First-principles data

EuZn₂PAs (P3m1, #156) | PBEsol | cell volume V: 98.92 Å³ | number of formula units Z: 1 | volume per atom: 19.78 Å³
CoNiSi₃ (P6₃mc, #186) | r2SCAN | cell volume: 126.8 Å³ | number of atoms in the cell: 10